DFT results

* Sc4AsP2S (No. 10): r²SCAN conventional cell volume 151.7 Å³, number of atoms in the cell 8, volume per atom 18.96 Å³
* Cu2Pt8Fe (No. 12): r²SCAN volume of the conventional unit cell (Z = 2) 318.3 Å³
* GaNi2Co (No. 123): MS-B86bl conventional cell volume (4 atoms) 45.49 Å³
* ordered Hg0.5Mg0.5S (No. 156): PBE+D4 volume of the unit cell 96.49 Å³, number of atoms in the cell 4
* platinum: GFN1-xTB (tight binding) cell volume 69.10 Å³, number of atoms in the cell 4
* silicon (No. 206): spline MEAM (force field) cell volume (16 atoms) 272.5 Å³
* ZrCu4Te4 (No. 215): r²SCAN unit-cell volume (Z = 1) 224.5 Å³
* Cd3SSe2 (No. 44): PBEsol cell volume 324.5 Å³, number of atoms in the cell 12, volume per atom 27.04 Å³
* NbScGe (No. 129): HSE06 unit cell volume (6 atoms) 113.6 Å³
* Cd2SeTe (No. 8): r²SCAN unit-cell volume 621.3 Å³, number of formula units Z 6
* CrMn2ZnO6 (No. 146): PBEsol cell volume V (hexagonal axes, Z = 3) 286.1 Å³
* GaLa2Si3 (No. 44): r²SCAN cell volume 266.0 Å³, number of atoms in the cell 12, volume per atom 22.17 Å³
* manganese(III) oxide (No. 61): revTPSS unit cell volume (Z = 16) 842.4 Å³
* HgKAs (No. 186): PET-OMat-S (machine-learned potential) cell volume V (6 atoms) 207.7 Å³
* Ti3O3N2 (Cmcm): r²SCAN+rVV10 unit cell volume (Z = 4) 363.2 Å³
* SnTi2BaO6 (No. 123): PBEsol volume of the unit cell (10 atoms) 122.1 Å³
* MoP (P-6m2): r²SCAN unit-cell volume (2 atoms) 28.84 Å³
* Ta5ZrC6 (No. 12): r²SCAN volume of the unit cell (24 atoms) 273.1 Å³
* SnZrBa2O6 (No. 123): r²SCAN volume of the conventional unit cell (10 atoms) 144.9 Å³
* MoGeSi (No. 107): RPBE unit-cell volume (6 atoms) 88.40 Å³, volume per atom 14.73 Å³
* monoclinic ZrO2 (P21/c): PBEsol unit-cell volume 139.6 Å³, number of atoms in the cell 12, volume per atom 11.63 Å³
* CuScOTe (No. 25): optB88-vdW volume of the conventional unit cell 73.69 Å³, number of formula units Z 1
* vanadium diantimonide (No. 140): HISS unit cell volume 232.0 Å³, number of formula units Z 4, volume per atom 19.34 Å³
* Rh3TaB (No. 221): PBEsol unit cell volume 66.44 Å³, number of atoms in the cell 5